Simulation summary

(001) Cu<sub>2</sub>GaInTe<sub>4</sub> surface (#82), outermost layer a half-occupied layer of CuIn, subsurface 2 Te
functional: r2SCAN+rVV10
mean surface energy: 0.67 J/m²
empty surface states below conduction bottom: 0.36 eV
mean tensile surface stress averaged over directions: 1.1 N/m

TaCoSi (Pnma), holes
functional: HSE06 + spin-orbit coupling
Seebeck coefficient at 600 K (doping 1e+18 per cm³): 5 μV/K
Seebeck coefficient at 600 K (doping 1e+19 per cm³): 6 μV/K
Seebeck coefficient at 600 K (doping 1e+20 per cm³): 7 μV/K
Seebeck coefficient at 600 K (doping 1e+21 per cm³): 16 μV/K

Ag<sub>4</sub>MgY (#12)
functional: r2SCAN meta-GGA
electrons per atom (filled shells, Y 4d): 2.3
band centre from the Fermi level (filled shells, Y 4d): -2.13 eV
electrons per atom (filled shells, Ag 4d): 9.8
band centre from the Fermi level (filled shells, Ag 4d): -5.08 eV

O<sub>3</sub>Tl<sub>4</sub> (#11)
functional: r2SCAN+rVV10
hole mass (at 17° from c): 0.63 m_e
hole mass (along b): 0.84 m_e
hole mass (at 17° from the normal to the bc plane): 0.93 m_e

Bi2O3 (P-421c)
functional: r2SCANh
remark: without LO-TO splitting
highest zone-center phonon: 654 cm-1

SrCuBi (P63/mmc)
functional: DFT (PBEsol)
bulk modulus: 47 GPa

MgAl2O4 spinel (Fd-3m), temperature: 300
functional: HSE06 hybrid DFT
lattice thermal conductivity along c at 300 K by the Boltzmann equation in HSE06: 36.16 W/(m K)
expt.: thermal conductivity 0.15 W/(cm K) (spinel, single crystal, 298 K)

Rb3TaSe4 (I-43m)
functional: r2SCAN meta-GGA
electron effective mass: 0.93 m_e

Al<sub>14</sub>Ca<sub>11</sub>O<sub>32</sub> (#5)
functional: r2SCAN meta-GGA
largest shear thickness coupling k2: 1.4 %
largest clamped film e31f: 0.24 C/m²
largest harvesting figure: 1.1 GPa

AgPt<sub>3</sub> (#166)
functional: r2SCAN meta-GGA
mean Bader basin volume (Pt): 16.0 Å³
mean Bader basin volume (Ag): 14.6 Å³

Cr<sub>2</sub>S<sub>4</sub>V (#8), for T = 300 K
functional: r2SCAN meta-GGA
lattice thermal conductivity within one 100 nm grain (a): 5.5 W/(m K)
lattice thermal conductivity within one 100 nm grain (b): 8.1 W/(m K)
lattice thermal conductivity within one 100 nm grain (c): 5.9 W/(m K)

B<sub>6</sub>LiSi (#64)
functional: r2SCAN meta-GGA
elastic constant (C44): 120 GPa
elastic constant (C55): 174 GPa
elastic constant (C66): 118 GPa